1. HfZr₃V₄N₄ in #107: GGA-PBEsol density of states within about 0.4 eV of the Fermi level 0.467 states/eV per atom, shear modulus (Hill average) 141.7 GPa, Young's modulus (Hill average) 354.4 GPa, elastic constant C11 482.2 GPa, elastic constant C12 100.9 GPa, elastic constant C13 127.6 GPa
2. Sr₃Mg₂As₄ in #12: r2SCAN+rVV10 electrons per atom (filled shells, As 4s) 1.8, band centre from the Fermi level (filled shells, As 4s) -10.30 eV, electrons per atom (filled shells, As 4p) 4.7, band centre from the Fermi level (filled shells, As 4p) -2.20 eV
3. La₂CuInSe₅ in #62: r²SCAN quadrupole coupling size (In) 61.3 MHz, highest NQR line (In) 10.2 MHz
4. Mn₂O₃ in #148, (0001)-plane biaxial strain: -3%, cell clamped out of plane: GGA-PBEsol (remark: without LO-TO splitting) highest zone-center phonon frequency 670 cm-1
5. BaPdTeO₆ in #149, tellurium self-interstitial: r2SCAN with HSE06 band edges (remark: further charges may be stable) unpaired electrons (charge +4) 0.00, unpaired electrons (charge +3) 1, unpaired electrons (charge +2) 0.00, unpaired electrons (charge +1) 1, unpaired electrons (charge 0) 0.00
6. hexagonal K₃Bi in #185: r2SCAN+rVV10 density 3.08 g/cm³; vs measured: K3Bi (hexagonal, P63/mmc): density 2.98 g/cm³ (calculated (X-ray) density)
7. Ta₂Al₃ in #12: r²SCAN mean distance from Al to its 12 nearest neighbours 2.862 Å
8. Mn₂Nb₅O₄ in #139, (001) face, spin polarisation off: r²SCAN surface energy 1.54 J/m2
9. ZrPdZn₂ in #59: r²SCAN (remark: metallic, and in good metals electrons carry most of the heat) bulk over shear modulus 3.07, longitudinal sound speed 4.57 km/s, transverse sound speed 2.18 km/s, mean sound speed 2.45 km/s, Debye temperature 290 K, minimum lattice thermal conductivity 0.79 W/(m K)
10. CaC2O4 in Pmna, (301) surface, ending in CaCO2 over CO2: r²SCAN calculated gap at face 0.00 eV
11. zinc-blende SiGe, tin substitutional on germanium adjacent to a boron substitutional on germanium, ordered alloy phase: r²SCAN (remark: B_Ge–Sn_Ge(-1) can rearrange into a lower defect) lowest energy found relative to the nearest pair (charge -1, 5.55 Å apart) 0.04 eV
12. HgₓPd₁₋ₓSe (x = 0.733) in #216, configurationally random alloy: HSE06 (remark: The cell didn't keep the structure that is given, since its atoms moved up to 1.4 Å from their sites and it was strained by 11%, so its values are those of a distorted form) calculated band gap 0.37 eV
13. BaMg₂CuIn in #107: vdW-DF-cx density of states within about 0.4 eV of the Fermi level 0.733 states/eV per atom
14. La₃PdGe₃ in #44: r²SCAN shear modulus 28.1 GPa, Young's modulus 74.3 GPa, Poisson ratio 0.32, density 6.88 g/cm³, hydrostatic bulk modulus 70.3 GPa, universal anisotropy index 1.1
15. AgAlSiSe₄ in #82, boron substitutional on silicon, optimal growth conditions for forming the defect: r2SCAN+rVV10 with HSE06 band edges formation energy with Fermi level at valence band top (charge 0) 1.30 eV, formation energy with Fermi level at valence band top (charge -1) 1.51 eV
16. Mg₂Sc₃CrS₈ in #166: r²SCAN energy above hull 21 meV/atom, cohesive energy 4.88 eV/atom, density 2.79 g/cm³
17. Rh2Si3Bi in P21/m: r²SCAN volume 18.1 Å³/atom
18. Al₂Se₃ in #44, T/K = 600: r2SCAN+rVV10 frequency below which heat is carried in 100 nm grains (50%) 66 cm-1, frequency below which heat is carried in 100 nm grains (90%) 128 cm-1
19. HfSiO4 in I41/amd, (110) surface: r2SCAN+rVV10 surface energy 1.74 J/m2
20. LaRuGe in #129, (100) face, 8.6-Å-thick slab: GGA-PBEsol surface energy 1.28 J/m2
21. Nb₃₆Ga₁₇C₁₈As in #187: r²SCAN volume 14.4 Å³/atom
22. UZr₂N₃ in #164: r²SCAN bulk modulus 235 GPa
23. LaGe₃ in #63: r²SCAN absorption of a small sphere in water (400 to 700 nm) 17 μm²/μm³, absorption of a small sphere in water (700 to 1350 nm) 3.6 μm²/μm³
24. Ta₂NiRh₅ in #55: r²SCAN sizes of spin moments (with spin-orbit coupling, Ni) 0.14 μB, net spin moment (with spin-orbit coupling) 0.25 μB per formula unit
25. RbLaHgS₃ in #63: r2SCAN+rVV10 calculated band gap 2.16 eV
26. Ga₃PAs₂ in #36, (110) face, 11.6-Å-thick slab: optB88-vdW (remark: doubtful: it includes the strain energy of another functional's geometry) surface energy 0.70 J/m2
27. AgSn in P63/mmc: r²SCAN interband ε2 (0.5 eV) 37, interband ε2 (0.75 eV) 54, interband ε2 (1 eV) 53, interband ε2 (1.25 eV) 54, interband ε2 (1.5 eV) 33, interband ε2 (2 eV) 14
28. InAlPAs in #160, (0001) plane strained biaxially by +2%: r²SCAN lattice constant a 4.178 Å, lattice constant c 19.82 Å, density 4.120 g/cm³, mean distance to the nearest neighbour 2.450 Å, shortest distance from In to its first shell of neighbours 2.561 Å, longest distance from In to its first shell of neighbours 2.647 Å
29. Mg₄CdTe₅ in #156: r2SCAN+rVV10 and r2SCAN (remark: signs depend on the cell's orientation) piezoelectric strain coefficient (d15) 9.2 pC/N, piezoelectric strain coefficient (d22) 0.2 pC/N, piezoelectric strain coefficient (d31) 3.3 pC/N, piezoelectric strain coefficient (d33) -6.6 pC/N
30. La3MgAg4 in P4/mmm: r²SCAN mean Bader basin volume (Mg) 9.4 Å³, mean Bader basin volume (La) 24.1 Å³, mean Bader basin volume (Ag) 30.6 Å³
31. ScZr in #62: r²SCAN shear modulus 42.8 GPa, Young's modulus 108 GPa, Poisson ratio 0.26, density 4.74 g/cm³, hydrostatic bulk modulus 75.6 GPa, universal anisotropy index 0.03
32. Ti₄CuO₂ in #63: r²SCAN mean interband ε2 from 800 to 2500 nm 41